Calculated properties

trigonal Ti₃TaGa₂N₂ (space group P3m1, No. 156), (10-11) surface by r²SCAN → surface energy 1.9 J/m2
Ta2N (space group P-31m), (11-21) surface, ending in half a plane of N over 3 Ta by r²SCAN → surface energy 2.4 J/m2
rhombohedral MnFe₃Si₄ (space group R3, No. 146), (11-20) surface by r²SCAN → surface energy 2.0 J/m2
Ca2P2S6 (space group P21/c), (011) surface, ending in CaS over 4 S by r²SCAN → surface energy 0.3 J/m2
triclinic SrCaPrSbO₆ (space group P-1, No. 2), (1-10) surface by r²SCAN → surface energy 1.1 J/m2
W5Mn4Ru (space group P4/mmm), (103) surface by r²SCAN → surface energy 2.6 J/m2
Ti2Ru4SnGe (space group P4/mmm), (113) surface by r²SCAN → surface energy 2.5 J/m2
monoclinic Cu₂HgGeSe₃S (space group Cm, No. 8), (11-1) surface by r²SCAN → surface energy 0.4 J/m2
tetragonal CaRu₂Ge₂ (space group I4/mmm, No. 139), (101) surface, terminated by a half-occupied layer of Ca, with Ru beneath by r²SCAN → surface energy 1.9 J/m2
GaAlSb2 (space group Pmn21), (100) surface, 8.7 Å film by LAK (remark: doubtful: it includes the strain energy of another functional's geometry) → surface energy 0.5 J/m2
cubic Li₂CaGe (space group Fm-3m, No. 225), (110) surface, 13.9 Å film by r2SCAN+D3(BJ)-ATM → surface energy 1.0 J/m2
trigonal Na₄Li₂O (space group P-3m1, No. 164), (11-22) surface by r²SCAN (remark: perhaps lowered by a distortion) → surface energy 0.1 J/m2
tetragonal Al₂GeS (space group I-42d, No. 122), (211) surface by r²SCAN → surface energy 0.8 J/m2
SrZn4Ge3 (space group P4/mmm), (001) surface, ending in half a plane of Sr over Ge by r²SCAN → surface energy 0.8 J/m2
MnAl2Si (space group P42nm), (110) surface, no spin by r²SCAN → surface energy 2.0 J/m2
trigonal CsHgBr₃ (space group P3₁21, No. 152), (02-21) surface by r2SCAN+rVV10 → surface energy 0.2 J/m2
tetragonal CrGe₂ (space group I4/mcm, No. 140), (001) surface by r²SCAN → surface energy 0.9 J/m2
orthorhombic WMoB (space group Fmmm, No. 69), (113) surface by r²SCAN → surface energy 3.2 J/m2
Cr2GeC (space group P63/mmc), (10-11) surface, no spin by GGA-PBEsol → surface energy 2.0 J/m2
tetragonal HfCo₄Ge₆ (space group I-42m, No. 121), (001) surface, 8.5 Å film by MACE-MPA-0 (machine-learned potential) → surface energy 1.3 J/m2
La2MgNi16 (space group R3m), (11-20) surface by r²SCAN → surface energy 1.9 J/m2
cubic TmZn (space group Pm-3m, No. 221), (110) surface, TmZn-terminated, with TmZn beneath by r²SCAN → surface energy 1.3 J/m2
trigonal Sr₉Sn₃O₂ (space group P-3m1, No. 164), (01-12) surface, terminated by a half-occupied layer of Sr, with Sr₃Sn₃O₂ beneath by r²SCAN → surface energy 0.6 J/m2
tetragonal RhCo (space group I4₁/amd, No. 141), (110) surface, 5.1 Å film by MACE-MPA-0 (machine-learned potential) → surface energy 2.3 J/m2